Calculated properties

Task: estimate the r2SCAN meta-GGA result for PrFe2P2 [#139] (remark: 4f moments left out).
Answer: maximum on-site magnetic moment 2.30 μ_B, saturation magnetisation μ_0M_s 0.00 T, magnitude of the spin polarization at the Fermi level 0.0 % and energy of the lowest non-ferromagnetic order relative to the ferromagnetic state -131.3 meV per magnetic atom

Task: estimate the Tersoff (force field) result for wurtzite ZnO (+2% strain along [0001], no Poisson relaxation).
Answer: strain energy E_s 3.197 meV atom⁻¹ and uniaxial stress σ (positive in tension) 4.333 GPa